DFT results

SiSn in R3m, No. 160 / DFT (PBEsol) / unit cell volume (hexagonal axes): 1454 Å³ / number of formula units Z: 27 / volume per atom: 26.92 Å³
V3Co2Ga2 in R-3m, No. 166 / DFT (r2SCAN) / unit cell volume (hexagonal axes): 264.6 Å³ / number of formula units Z: 3
Cs5CuO2S in P4/mmm, No. 123 / r2SCAN+rVV10 / unit cell volume: 310.1 Å³ / number of atoms in the cell: 9 / volume per atom: 34.45 Å³
MgBe2P2 in P-3m1 / DFT (r2SCAN) / unit cell volume (Z = 1): 71.35 Å³
CaAu2Ga2 in P4/nmm, No. 129 / DFT (r2SCAN) / unit cell volume (Z = 2): 202.6 Å³ / volume per atom: 20.26 Å³
SrCa3Hf4O12 in R3, No. 146 / DFT (r2SCAN) / unit cell volume (hexagonal axes): 791.4 Å³ / number of atoms in the cell: 60 / volume per atom: 13.19 Å³
Hf2V3Mo2 in R-3m / DFT (r2SCAN) / unit cell volume (hexagonal axes, Z = 3): 338.0 Å³
KCu3Te2 in C2/m, No. 12 / DFT (r2SCAN) / unit cell volume (24 atoms): 560.9 Å³